Simulation summary

Crystal, Symmetry, Case, Functional, Remark, Surface electron affinity [eV]
Mg5NiO6, "C2/m, no. 12", "(10-1) face, Mg5NiO6-terminated, with Mg5NiO6 beneath, from the bulk band edges", r2SCAN+U, -, 0.8
KNdGeS4, P21, "(10-4) surface, ending in K (out of K2Nd2Ge2) over S, half a plane of K2Nd2Ge2, 3 S, S, 3 S, KNd2Ge2 (out of K2Nd2Ge2) and 3 S, from the bulk band edges", DFT-HSE06, 4f levels left out, 1.3
Cs2PdI2Cl4, "I4/mmm, no. 139", "(100) face, 12.1 Å film", DFT-PBEsol, -, 5.6
Bi2MoO6, "Pca2_1, no. 29", "(100) face, O-terminated, with a half-occupied layer of O, Mo, 2 Bi, a half-occupied layer of O and 3 O beneath, from the bulk band edges", DFT-HSE06, -, 3.6
Cu2HgSiTe2Se2, "C2, no. 5", "(100) face, terminated by a half-occupied layer of Cu, with Te beneath, from the bulk band edges", r2SCAN+rVV10, -, 4.3
Sr6CaZr(BO3)6, "R-3, no. 148", "(3-2-12) face, O-terminated, with O beneath, from the bulk band edges", DFT-HSE06, -, 0.9
AgCdAlTe3, "Cm, no. 8", "(010) face, AgCdAlTe3-terminated, with AgCdAlTe3 beneath, from the bulk band edges", r2SCAN+rVV10, -, 4.1
ordered Mg0.5Cd0.5Te0.75Se0.25, "C2, no. 5", "(100) face, terminated by Cd (out of MgCd), with 2 Te, MgCd and TeSe beneath, from the bulk band edges", DFT-HSE06, -, 3.6
caesium selenocyanate (CsSeCN), "Pnma, no. 62", "(001) face, Se-terminated, with Cs beneath, from the bulk band edges", r2SCAN+rVV10, -, 1.2
LiB13C2, "Imma, no. 74", "(011) face, Li-terminated, with 2 B beneath, from the bulk band edges", DFT-r2SCAN, -, 1.8
RbAgO2, "C2/c, no. 15", "(100) face, 16.3 Å film", MS-B86bl, -, 3.8
ordered Mg0.5Hg0.25Zn0.25Se, "I-42m, no. 121", "(100) face, 5.9 Å film", DFT-HSE06, -, 4.8